niobium disulphide (P4_2/mnm)
functional: PBEsol
cell volume (6 atoms): 118.3 Å³

CsClF (I4/mmm)
functional: PBEsol
unit cell volume: 332.8 Å³
number of atoms in the cell: 12

magnesium metastannate (Cmcm)
functional: PET-OMAD-S (machine-learned potential)
unit cell volume: 217.1 Å³
number of formula units Z: 4

In3PAs2 (Pmm2)
functional: SevenNet-l3i5 (machine-learned potential)
unit cell volume (Z = 2): 343.0 Å³
volume per atom: 28.58 Å³